Calculated properties

Q: What does TM give for Mg3Cu2Pb (P4/mmm, no. 123)?
A: The unit cell volume is 109.3 Å³, the number of formula units Z is 1 and the volume per atom is 18.22 Å³.

Q: What does PET-OMat-S (machine-learned potential) give for Gd3CSb (Pm-3m, no. 221)?
A: The unit cell volume (Z = 1) is 120.3 Å³ and the volume per atom is 24.05 Å³.

Q: What does GGA-PBEsol give for Y2TaNbSi2 (P-4m2, no. 115)?
A: The volume of the conventional unit cell is 120.9 Å³ and the number of formula units Z is 1.

Task: estimate the MACE-MPA-0 (machine-learned potential) result for Zn4SeTe3 (P-4m2).
Answer: conventional cell volume 226.3 Å³ and number of formula units Z 1

Q: What does HSE06+D3 give for Sc15In16HfS48 (P1, no. 1)?
A: The cell volume is 1787 Å³, the number of formula units Z is 1 and the volume per atom is 22.34 Å³.

Q: What does r2SCAN meta-GGA give for NaLiCO3 (C2/m)?
A: The unit cell volume (Z = 4) is 255.0 Å³.

Task: estimate the r2SCAN meta-GGA result for PdIn (C2/m, no. 12).
Answer: unit cell volume 373.4 Å³ and number of atoms in the cell 20

Q: What does DFT-LDA give for Pb4SeTe3 (R-3m, no. 166)?
A: The cell volume V (hexagonal axes) is 750.9 Å³, the number of formula units Z is 3 and the volume per atom is 31.29 Å³.

Q: What does DFT-LDA give for Ag2CuAl (P2/m, no. 10)?
A: The unit cell volume (Z = 1) is 58.26 Å³.

Q: What does r²SCAN+rVV10 give for Hf6Ge7Se7 (Cmc21, no. 36)?
A: The unit cell volume (Z = 4) is 1508 Å³.

Q: What does r2SCAN meta-GGA give for Li2PbO3 (C2/c)?
A: The volume of the conventional unit cell (Z = 4) is 256.3 Å³.

Task: estimate the MACE-MPA-0 (machine-learned potential) result for Ba3Hf2O7 (I4/mmm, no. 139).
Answer: cell volume 388.9 Å³ and number of formula units Z 2

Q: What does GGA-PBE give for Pb2SeTe (P3m1, no. 156)?
A: The cell volume V (4 atoms) is 164.3 Å³.

Task: estimate the GGA-PBEsol result for WAu (Pm-3m, no. 221).
Answer: unit cell volume 32.81 Å³ and number of formula units Z 1

Task: estimate the PET-OMAD-S+D3(BJ) (machine-learned potential) result for CSe2 (Pbcn, no. 60).
Answer: volume of the unit cell (12 atoms) 296.7 Å³

Q: What does r2SCAN meta-GGA give for Cu4Zn3 (Immm)?
A: The unit cell volume is 172.1 Å³ and the number of formula units Z is 2.

Q: What does r2SCAN meta-GGA give for YPt3Ga3 (R-3, no. 148)?
A: The unit-cell volume (hexagonal axes, Z = 6) is 741.7 Å³ and the volume per atom is 17.66 Å³.

Q: What does SCAN give for Fe2PtPd3Ni6 (Pmm2)?
A: The unit cell volume (Z = 1) is 146.2 Å³.

Task: estimate the GGA-PBE result for Ti2CO6 (C222, no. 21).
Answer: cell volume (18 atoms) 277.5 Å³

Task: estimate the r²SCAN+D3(BJ) result for TaSiTe (P4/nmm, no. 129).
Answer: unit cell volume 124.6 Å³ and number of formula units Z 2

Q: What does GGA-PBEsol give for MoFeSi (Pnma, no. 62)?
A: The unit cell volume (Z = 4) is 148.1 Å³.

Q: What does r2SCAN meta-GGA give for LaV3O9 (P21/m)?
A: The unit cell volume is 345.3 Å³, the number of atoms in the cell is 26 and the volume per atom is 13.28 Å³.

Task: estimate the r2SCAN meta-GGA result for B27 HfB.
Answer: cell volume V 103.3 Å³ and number of formula units Z 4

Q: What does r2SCAN meta-GGA give for Sr2YBiO6 (P21/c)?
A: The volume of the conventional unit cell (Z = 2) is 297.0 Å³.

Task: estimate the GGA-PBEsol result for Rb4La2BiSbF16 (P1, no. 1).
Answer: unit cell volume (48 atoms) 793.4 Å³

Task: estimate the Tersoff (force field) result for SiO2 (P6222, no. 180).
Answer: volume of the conventional unit cell (Z = 3) 128.5 Å³

Task: estimate the rev-vdW-DF2 result for PbMgS2 (R3m, no. 160).
Answer: unit cell volume (hexagonal axes, Z = 3) 337.8 Å³ and volume per atom 28.15 Å³

Task: estimate the r2SCAN meta-GGA result for rock-salt TaC (Fm-3m).
Answer: conventional cell volume 88.88 Å³ and number of atoms in the cell 8

Q: What does GGA-PBEsol give for TiB2 (I41/amd)?
A: The volume of the unit cell (Z = 4) is 99.84 Å³ and the volume per atom is 8.320 Å³.

Q: What does GGA-PBEsol give for Na2TlHf6N9 (P-31m, no. 162)?
A: The volume of the unit cell (18 atoms) is 237.1 Å³ and the volume per atom is 13.17 Å³.

Q: What does optB86b-vdW give for double perovskite Cs2NaFeCl6?
A: The unit cell volume is 1089 Å³ and the number of formula units Z is 4.

Task: estimate the r2SCAN meta-GGA result for alpha′H-Ca2SiO4 (Pnma).
Answer: unit-cell volume (Z = 4) 356.4 Å³